delta-TiH2 (Fm-3m) / DFT (PBE) / lowest optical phonon frequency at Γ (imaginary shown as negative) 1108 cm-1
Os3As4Te2 (#14) / r2SCAN+rVV10 / V/N 18.9 Å³/atom
YIrPtSi (Cmcm) / r2SCAN meta-GGA / magnetic moment per atom 0.00 μB per atom
Y2Rh3Ga (R-3m) / r2SCAN, from the Fermi surface / mean plasma energy ħω_p 3.92 eV